Simulation summary

formula & symmetry & theory & result \\
\hline
C$_{10}$H$_{10}$Cu$_2$O$_{12}$ & P2$_1$/c, monoclinic & r²SCAN+rVV10 & per-atom electron population of the occupied Cu(3d) states 9.2; normalized first moment of the occupied Cu 3d projected density of states about the VBM -1.80 eV; per-atom electron population of the occupied H(1s) states 0.4; normalized first moment of the occupied H 1s projected density of states about the VBM -7.37 eV; per-atom electron population of the occupied C(2p) states 2.3; normalized first moment of the occupied C 2p projected density of states about the VBM -5.27 eV \\
praseodymium manganese copper phosphide (Pr$_2$Mn$_3$Cu$_9$P$_7$) & P$\bar{6}$, hexagonal & DFT-r2SCAN & per-atom electron population of the occupied Pr(5d) states 2.4; Pr 5d-band center vs. E$_F$ (occupied states) -3.95 eV; per-atom electron population of the occupied Mn(3d) states 5.6; Mn 3d-band center vs. E$_F$ (occupied states) -3.56 eV; per-atom electron population of the occupied Cu(3d) states 9.7; Cu 3d-band center vs. E$_F$ (occupied states) -3.87 eV \\
intermetallic Ag$_2$AuIn & I$\bar{4}$m2, tetragonal & DFT-r2SCAN & per-atom electron population of the occupied In(5p) states 2.6; In 5p-band center vs. E$_F$ (occupied states) -3.57 eV \\
intermetallic Ho$_2$Ni$_2$Pb & Cmmm, orthorhombic & DFT-r2SCAN & per-atom electron population of the occupied Ho(5d) states 2.2; Ho 5d-band center vs. E$_F$ (occupied states) -2.42 eV; per-atom electron population of the occupied Ni(3d) states 8.9; Ni 3d-band center vs. E$_F$ (occupied states) -1.95 eV; per-atom electron population of the occupied Pb(6s) states 1.5; Pb 6s-band center vs. E$_F$ (occupied states) -9.07 eV \\
Cd2SnO4 & Pbam & DFT-r2SCAN & per-atom electron population of the occupied O(2p) states 5.2; normalized first moment of the occupied O 2p projected density of states about the VBM -2.15 eV \\
intermetallic TiCo$_4$Rh & F$\bar{4}$3m, cubic & DFT-r2SCAN & per-atom electron population of the occupied Ti(3d) states 2.9; Ti 3d-band center vs. E$_F$ (occupied states) -2.29 eV; per-atom electron population of the occupied Co(3d) states 7.7; Co 3d-band center vs. E$_F$ (occupied states) -3.15 eV; per-atom electron population of the occupied Rh(4d) states 8.4; Rh 4d-band center vs. E$_F$ (occupied states) -2.93 eV \\
La$_6$PtAs$_2$S$_3$ & C2/m, monoclinic & r²SCAN+rVV10 & per-atom electron population of the occupied La(5d) states 2.0; per-atom electron population of the occupied La(4f) states 0.2; La 4f-band center vs. E$_F$ (occupied states) -2.58 eV; per-atom electron population of the occupied Pt(5d) states 8.9; Pt 5d-band center vs. E$_F$ (occupied states) -3.56 eV; per-atom electron population of the occupied As(4s) states 1.4 \\
rubidium copper hydride (RbCu$_2$H$_3$) & Cmcm, orthorhombic & DFT-r2SCAN & per-atom electron population of the occupied Rb(4p) states 6.0; normalized first moment of the occupied Rb 4p projected density of states about the VBM -11.55 eV; per-atom electron population of the occupied Cu(3d) states 9.8; normalized first moment of the occupied Cu 3d projected density of states about the VBM -2.20 eV; per-atom electron population of the occupied H(1s) states 1.4; normalized first moment of the occupied H 1s projected density of states about the VBM -4.48 eV \\
uranium molybdenum oxide (UMo$_5$O$_{16}$) & P2, monoclinic & r²SCAN+U & per-atom electron population of the occupied U(6d) states 1.4; normalized first moment of the occupied U 6d projected density of states about the VBM -4.54 eV; per-atom electron population of the occupied U(5f) states 2.4; normalized first moment of the occupied U 5f projected density of states about the VBM -2.23 eV; per-atom electron population of the occupied Mo(4d) states 3.4; normalized first moment of the occupied Mo 4d projected density of states about the VBM -5.02 eV \\
intermetallic BaIrIn & P2$_1$/c, monoclinic & DFT-r2SCAN & per-atom electron population of the occupied Ba(5p) states 5.9; Ba 5p-band center vs. E$_F$ (occupied states) -13.69 eV; per-atom electron population of the occupied Ir(5d) states 8.3; Ir 5d-band center vs. E$_F$ (occupied states) -2.12 eV; per-atom electron population of the occupied In(5s) states 1.5; In 5s-band center vs. E$_F$ (occupied states) -5.61 eV \\
Nd$_2$(HPO$_3$)$_3$·H$_2$O & P2$_1$/c, monoclinic & DFT-r2SCAN & per-atom electron population of the occupied O(2p) states 5.0; normalized first moment of the occupied O 2p projected density of states about the VBM -2.33 eV \\
RbNiIO$_6$ & P312, trigonal & DFT-r2SCAN & per-atom electron population of the occupied O(2p) states 4.9; normalized first moment of the occupied O 2p projected density of states about the VBM -2.52 eV \\
intermetallic Y$_3$Rh$_8$In & R3m, rhombohedral & DFT-r2SCAN & per-atom electron population of the occupied Y(4d) states 2.0; Y 4d-band center vs. E$_F$ (occupied states) -2.52 eV; per-atom electron population of the occupied Rh(4d) states 8.3; Rh 4d-band center vs. E$_F$ (occupied states) -2.52 eV; per-atom electron population of the occupied In(5s) states 1.1; In 5s-band center vs. E$_F$ (occupied states) -6.28 eV \\
BiInTa2O8 & P-1 & DFT-r2SCAN & per-atom electron population of the occupied In(5p) states 0.7; normalized first moment of the occupied In 5p projected density of states about the VBM -3.68 eV; per-atom electron population of the occupied Ta(5d) states 2.3; normalized first moment of the occupied Ta 5d projected density of states about the VBM -3.95 eV; per-atom electron population of the occupied O(2p) states 4.9; normalized first moment of the occupied O 2p projected density of states about the VBM -2.61 eV \\
SnSi$_2$Se$_6$ & C2/c, monoclinic & r²SCAN+rVV10 & per-atom electron population of the occupied Sn(5s) states 1.3; normalized first moment of the occupied Sn 5s projected density of states about the VBM -7.92 eV; per-atom electron population of the occupied Sn(5p) states 2.0; per-atom electron population of the occupied Si(3p) states 2.3; per-atom electron population of the occupied Se(4p) states 4.4; normalized first moment of the occupied Se 4p projected density of states about the VBM -2.36 eV \\
intermetallic Ca$_4$YAu$_5$ & P4/mmm, tetragonal & DFT-r2SCAN & per-atom electron population of the occupied Y(4d) states 2.3; Y 4d-band center vs. E$_F$ (occupied states) -2.71 eV; per-atom electron population of the occupied Au(5d) states 9.8; Au 5d-band center vs. E$_F$ (occupied states) -4.80 eV \\
cesium gold chloride (CsAuCl$_2$) & R$\bar{3}$m, rhombohedral & r²SCAN+rVV10 & per-atom electron population of the occupied Cs(5p) states 6.0; normalized first moment of the occupied Cs 5p projected density of states about the VBM -6.71 eV; per-atom electron population of the occupied Au(5d) states 9.6; normalized first moment of the occupied Au 5d projected density of states about the VBM -1.49 eV; per-atom electron population of the occupied Cl(3p) states 5.6; normalized first moment of the occupied Cl 3p projected density of states about the VBM -2.09 eV \\
Zr2GaP & Cmcm & DFT-r2SCAN & per-atom electron population of the occupied Zr(4d) states 3.1; Zr 4d-band center vs. E$_F$ (occupied states) -2.67 eV; per-atom electron population of the occupied Ga(4s) states 1.1; Ga 4s-band center vs. E$_F$ (occupied states) -6.83 eV; per-atom electron population of the occupied Ga(4p) states 2.4; Ga 4p-band center vs. E$_F$ (occupied states) -2.63 eV \\
intermetallic La$_2$Zn$_3$Sn$_6$ & Cmcm, orthorhombic & DFT-r2SCAN & per-atom electron population of the occupied La(5d) states 2.4; La 5d-band center vs. E$_F$ (occupied states) -2.67 eV; per-atom electron population of the occupied La(4f) states 0.2; La 4f-band center vs. E$_F$ (occupied states) -1.37 eV; per-atom electron population of the occupied Zn(3d) states 10; Zn 3d-band center vs. E$_F$ (occupied states) -7.89 eV \\
Ba3Y2OsO9 & P-3m1 & DFT-r2SCAN & per-atom electron population of the occupied O(2p) states 5.0; O 2p-band center vs. E$_F$ (occupied states) -2.87 eV \\
LaPt2Al5 & Immm & DFT-r2SCAN & per-atom electron population of the occupied La(5d) states 2.1; La 5d-band center vs. E$_F$ (occupied states) -2.59 eV; per-atom electron population of the occupied La(4f) states 0.2; La 4f-band center vs. E$_F$ (occupied states) -1.65 eV; per-atom electron population of the occupied Pt(5d) states 9.0; Pt 5d-band center vs. E$_F$ (occupied states) -4.61 eV \\
intermetallic Ta$_3$Sn & P4/mmm, tetragonal & DFT-r2SCAN & per-atom electron population of the occupied Ta(5d) states 4.1; Ta 5d-band center vs. E$_F$ (occupied states) -2.18 eV; per-atom electron population of the occupied Sn(5s) states 1.2; Sn 5s-band center vs. E$_F$ (occupied states) -8.98 eV; per-atom electron population of the occupied Sn(5p) states 2.9; Sn 5p-band center vs. E$_F$ (occupied states) -3.93 eV \\
C$_{11}$H$_{10}$BF$_2$IN$_2$ & P$\bar{1}$, triclinic & r²SCAN+rVV10 & per-atom electron population of the occupied N(2p) states 3.5; normalized first moment of the occupied N 2p projected density of states about the VBM -5.66 eV; per-atom electron population of the occupied I(5p) states 4.9; normalized first moment of the occupied I 5p projected density of states about the VBM -2.15 eV; per-atom electron population of the occupied F(2p) states 5.5; normalized first moment of the occupied F 2p projected density of states about the VBM -4.96 eV \\
As₂GdK₂O₈Rb & P3̄m1 & DFT-r2SCAN & per-atom electron population of the occupied O(2p) states 5.0; normalized first moment of the occupied O 2p projected density of states about the VBM -1.96 eV \\